First-principles data

LiPdO₂ (lithium palladium oxide) [P1̄] was studied in r2SCAN meta-GGA, where its unit cell volume equals 83.28 Å³, its number of formula units Z equals 2 and its volume per atom equals 10.41 Å³.
intermetallic YNi₂In₄ [I4/mmm] was studied in r2SCAN+rVV10, where its unit cell volume (14 atoms) equals 269.3 Å³.
Within r2SCAN+U, BaCoPtO₄ (barium cobalt platinum oxide) [P1̄] is found to have a unit cell volume (Z = 2) of 196.3 Å³.
RbNaCa2AsSb [P4mm] was studied in PET-OMAD-S (machine-learned potential), where its unit cell volume equals 207.3 Å³ and its number of formula units Z equals 1.